Simulation summary

half-Heusler AuHoSn; DFT-r2SCAN; isochoric molar heat capacity at 50 K: 35.7 J/(mol K); isochoric molar heat capacity at 100 K: 60.3 J/(mol K); isochoric molar heat capacity at 200 K: 70.8 J/(mol K); isochoric molar heat capacity at 298 K: 72.9 J/(mol K); isochoric molar heat capacity at 600 K: 74.4 J/(mol K); isochoric molar heat capacity at 1000 K: 74.7 J/(mol K)
cubic CMn3Zn (No. 221); DFT-r2SCAN; isochoric molar heat capacity at 50 K: 24.0 J/(mol K); isochoric molar heat capacity at 100 K: 61.5 J/(mol K); isochoric molar heat capacity at 200 K: 92.0 J/(mol K); isochoric molar heat capacity at 298 K: 105.0 J/(mol K); isochoric molar heat capacity at 600 K: 118.5 J/(mol K); isochoric molar heat capacity at 1000 K: 122.5 J/(mol K); vs experiment: heat capacity 140.2 J/(mol K) (302 K)
sarcopside-type trinickel bis(orthophosphate) (Ni3(PO4)2) (No. 14); r2SCAN+U; isochoric molar heat capacity at 50 K: 22 J/(mol K); isochoric molar heat capacity at 100 K: 79 J/(mol K); isochoric molar heat capacity at 200 K: 166 J/(mol K); isochoric molar heat capacity at 298 K: 216 J/(mol K); isochoric molar heat capacity at 600 K: 283 J/(mol K); isochoric molar heat capacity at 1000 K: 308 J/(mol K)
rhombohedral AlCTi2 (No. 160); DFT-r2SCAN; isochoric molar heat capacity at 50 K: 6.0 J/(mol K); isochoric molar heat capacity at 100 K: 29.2 J/(mol K); isochoric molar heat capacity at 200 K: 62.0 J/(mol K); isochoric molar heat capacity at 298 K: 77.6 J/(mol K); isochoric molar heat capacity at 600 K: 92.8 J/(mol K); isochoric molar heat capacity at 1000 K: 97.2 J/(mol K); vs experiment: AlCTi2 (P63/mmc): heat capacity 78 J/(mol K) (ceramic, 298 K)
monoclinic lead fluoride sulfate (Pb2(SO4)F2) (No. 15); DFT-r2SCAN; isochoric molar heat capacity at 50 K: 62.1 J/(mol K); isochoric molar heat capacity at 100 K: 109.8 J/(mol K); isochoric molar heat capacity at 200 K: 151.2 J/(mol K); isochoric molar heat capacity at 298 K: 172.8 J/(mol K); isochoric molar heat capacity at 600 K: 204.3 J/(mol K); isochoric molar heat capacity at 1000 K: 216.0 J/(mol K)
tetragonal Ba10Bi4O3 (No. 139); r2SCAN+rVV10; isochoric molar heat capacity at 50 K: 253 J/(mol K); isochoric molar heat capacity at 100 K: 350 J/(mol K); isochoric molar heat capacity at 200 K: 400 J/(mol K); isochoric molar heat capacity at 298 K: 413 J/(mol K); isochoric molar heat capacity at 600 K: 422 J/(mol K); isochoric molar heat capacity at 1000 K: 423 J/(mol K)
tetragonal F6Ni2Zn (No. 136); r2SCAN+U; isochoric molar heat capacity at 50 K: 27.9 J/(mol K); isochoric molar heat capacity at 100 K: 85.5 J/(mol K); isochoric molar heat capacity at 200 K: 159.3 J/(mol K); isochoric molar heat capacity at 298 K: 189.9 J/(mol K); isochoric molar heat capacity at 600 K: 215.1 J/(mol K); isochoric molar heat capacity at 1000 K: 220.5 J/(mol K)
monoclinic Li4O6RuTc (No. 5); DFT-r2SCAN; isochoric molar heat capacity at 50 K: 16 J/(mol K); isochoric molar heat capacity at 100 K: 67 J/(mol K); isochoric molar heat capacity at 200 K: 170 J/(mol K); isochoric molar heat capacity at 298 K: 224 J/(mol K); isochoric molar heat capacity at 600 K: 277 J/(mol K); isochoric molar heat capacity at 1000 K: 290 J/(mol K)